We ran EAM (force field) on AlCuCoW in P4mm (remark: doubtful: it relaxed to a cell whose proportions differ from the given one's by over 8%) and found that its Voigt–Reuss–Hill shear modulus is 43.50 GPa, its polycrystalline Young's modulus (Hill) is 119.5 GPa, its ν_H is 0.373, its longitudinal wave velocity of the polycrystalline aggregate is 4.647 km s⁻¹, its polycrystalline transverse sound velocity is 2.089 km s⁻¹ and its elastic Debye temperature θ_D is 291.9 K.
When Ba2CdH6 in I4/mmm is calculated with SevenNet-l3i5 (machine-learned potential), the Voigt–Reuss–Hill shear modulus is 22.14 GPa, the polycrystalline Young's modulus (Hill) is 55.42 GPa, the C11 is 76.51 GPa, the C12 is 16.06 GPa, the C13 is 25.31 GPa and the C33 is 51.29 GPa.